Computed values

Y2ZrN3 (P-3m1) by DFT (r2SCAN) → lattice parameter along the a axis 3.367 Å, c-axis lattice parameter 8.319 Å, ρ_calc 6.325 g/cm3, avg. NN distance rNN 2.358 Å, shortest Y–neighbor distance in the first coordination shell 2.401 Å, maximum first-shell bond length around yttrium 2.450 Å
SnRu2Mg2Ge (P4mm) by DFT (r2SCAN) → incompressibility 86 GPa
Ga2Ti6C (P4/mmm) by DFT (r2SCAN) → incompressibility 136 GPa
Al3InZn4La2 (P-4m2) by DFT (r2SCAN) → La-site Vzz 5.59 ×10²¹ V/m², La-site field-gradient asymmetry parameter 0.13, magnitude of CQ(La) 27.9 MHz, maximum lanthanum nuclear quadrupole resonance (NQR) frequency 5.96 MHz, In-site Vzz -9.14 ×10²¹ V/m², In-site field-gradient asymmetry parameter 0.00